Sc3MgN (space group Pm-3m) | r²SCAN | energy of formation -0.9 eV/atom
BeZnTe2 (space group P-4m2) | PET-OMat-S+D3(BJ) (machine-learned potential) | energy of formation -0.3 eV/atom
TaV2Se2S4 (space group P3m1) | r²SCAN+rVV10 | energy of formation -1.0 eV/atom
TiMnIr6 (space group P-6m2) | OFR2 (remark: doubtful) | energy of formation -0.4 eV/atom